- Ba5 O10 Ta2 in Ama2: r2SCAN meta-GGA unit-cell volume 1170 Å³, number of formula units Z 4
- F1 Gd1 O3 Te1 in P2_1/m: r2SCAN meta-GGA unit-cell volume (12 atoms) 220.2 Å³
- Ag2 Nb1 Ta1 Te5 in C2/m: r²SCAN+rVV10 unit-cell volume (108 atoms) 2755 Å³
- Hf5Zn2Al in Fmmm: r2SCAN meta-GGA unit-cell volume (32 atoms) 607.7 Å³